Calculated properties

gold indium antimonide Au2In2Sb in P-3m1 by DFT (r2SCAN) => volume of the conventional unit cell (5 atoms) 120.5 Å³
ordered Si0.5Sn0.375Ge0.125 in P-43m by DFT (PBEsol) => volume of the conventional unit cell 203.7 Å³, number of atoms in the cell 8